Simulation summary

Q: What does PBE+D3(BJ) give for In3GaTe2Se2 (P3m1)?
A: The volume of the conventional unit cell is 245.9 Å³ and the number of formula units Z is 1.